DFT results

rhombohedral SrCa8As6 [R-3] by r²SCAN+rVV10 → phonon contribution to the entropy (T = 50 K) 60 J/(mol K), phonon contribution to the entropy (T = 100 K) 192 J/(mol K), phonon contribution to the entropy (T = 200 K) 402 J/(mol K), phonon contribution to the entropy (T = 298 K) 540 J/(mol K), phonon contribution to the entropy (T = 600 K) 795 J/(mol K), phonon contribution to the entropy (T = 1000 K) 984 J/(mol K)
Mg3CdSe4 [Cm] by DFT-r2SCAN → linear CTE α_avg (300 K) 4.676 ppm/K, average Grüneisen parameter at 300 K 0.495, C_p at 300 K 186.16 J/(mol K), entropy (298.15 K) 279.92 J/(mol K)
tetragonal BaSr2Sc2O5I2 [I4/mmm] by a learned potential, harmonic, on a structure that the potential relaxed and DFT didn't → upper edge divided by lower edge of the lowest-frequency gap in the phonon spectrum computed with a machine-learning force field (1 without a gap) 1.06, ZPE (MLIP) 46.8 meV atom⁻¹, harmonic lattice entropy at 298 K from ML force field phonons 340 J/(mol K)
monoclinic MgAu4Zn5 [C2/m] by DFT-r2SCAN → hull distance 29 meV atom⁻¹, atomization energy per atom 2.54 eV atom⁻¹, electronic density of states at the Fermi level N(E_F) 0.23 per eV per atom, γ_band 5.5 mJ/(mol K²), D_calc 11.85 g/cm3, formation energy with SOC -0.271 eV atom⁻¹
trigonal Ti2Ta4W3 [P-3m1] by DFT-r2SCAN → hull distance 47 meV atom⁻¹, atomization energy per atom 7.26 eV atom⁻¹, electronic density of states at the Fermi level N(E_F) 0.88 per eV per atom, γ_band 18.72 mJ/(mol K²), D_calc 14.95 g/cm3, formation energy with SOC -0.025 eV atom⁻¹
tetragonal Ni12ZnSn3 [P4/mmm] by DFT-r2SCAN → hull distance 16 meV atom⁻¹, atomization energy per atom 4.31 eV atom⁻¹, electronic density of states at the Fermi level N(E_F) 0.64 per eV per atom, γ_band 24.2 mJ/(mol K²), D_calc 9.60 g/cm3, formation energy with SOC -0.117 eV atom⁻¹
triclinic Sc2Mn17 [P1] by DFT-r2SCAN → hull distance 57 meV atom⁻¹, atomization energy per atom 3.31 eV atom⁻¹, electronic density of states at the Fermi level N(E_F) 0.55 per eV per atom, γ_band 24.7 mJ/(mol K²), D_calc 5.73 g/cm3
ScHf2Ru3 [P4/mmm] by DFT-r2SCAN → hull distance 0.0 meV atom⁻¹, atomization energy per atom 6.75 eV atom⁻¹, electronic density of states at the Fermi level N(E_F) 0.30 per eV per atom, γ_band 4.26 mJ/(mol K²), D_calc 11.7 g/cm3, formation energy with SOC -0.818 eV atom⁻¹
Er4GaS2 [Cmcm] by r²SCAN, harmonic → edge wavenumber ratio ν_high/ν_low for the first gap in the r2SCAN lattice vibration spectrum (1 in the absence of a gap) 1.05, zero-point energy (r2SCAN) 29.1 meV atom⁻¹, S_vib(298 K, r2SCAN) 263.2 J/(mol K)
SrPt4Sb6 [C2/c] by DFT-r2SCAN → hull distance 0.0 meV atom⁻¹, atomization energy per atom 4.31 eV atom⁻¹, electronic density of states at the Fermi level N(E_F) 0.009 per eV per atom, γ_band 0.2 mJ/(mol K²), D_calc 9.83 g/cm3, formation energy with SOC -0.665 eV atom⁻¹
tetragonal Ni4BC [I422] by PBEsol+DMFT → coefficient of the T-linear term in the electronic heat capacity 8.532 mJ/(mol K²)
monoclinic Ba2MgAl2As4 [C2/m] by DFT-PBEsol → min. optical phonon freq. at Γ (imag. as negative) 48.22 cm-1, linear CTE α_avg (300 K) 15.09 ppm/K, average Grüneisen parameter at 300 K 1.369, C_p at 300 K 215.01 J/(mol K), entropy (298.15 K) 328.95 J/(mol K)
tetragonal RhCuSn4 [I4_1/amd] by DFT-r2SCAN → hull distance 33 meV atom⁻¹, atomization energy per atom 3.90 eV atom⁻¹, electronic density of states at the Fermi level N(E_F) 0.33 per eV per atom, γ_band 4.68 mJ/(mol K²), D_calc 8.24 g/cm3, formation energy with SOC -0.166 eV atom⁻¹
orthorhombic Sr2Ru2GeN [Immm] by DFT-r2SCAN → hull distance 39 meV atom⁻¹, atomization energy per atom 4.65 eV atom⁻¹, electronic density of states at the Fermi level N(E_F) 0.46 per eV per atom, γ_band 6.48 mJ/(mol K²), D_calc 6.11 g/cm3
tetragonal Ta2WMn [P4/mmm] by PBEsol+DMFT → coefficient of the T-linear term in the electronic heat capacity 5.876 mJ/(mol K²)
tetragonal YZn9Al2 [I4_1/amd] by DFT-r2SCAN → hull distance 50 meV atom⁻¹, atomization energy per atom 2.22 eV atom⁻¹, electronic density of states at the Fermi level N(E_F) 0.22 per eV per atom, γ_band 6.4 mJ/(mol K²), D_calc 6.44 g/cm3